First-principles data

compound & space group & functional & unit cell volume [Å³] & number of atoms in the cell \\
\hline
HfOs$_{3}$B$_{4}$ & No. 176 & r²SCAN & 171.7 & 16 \\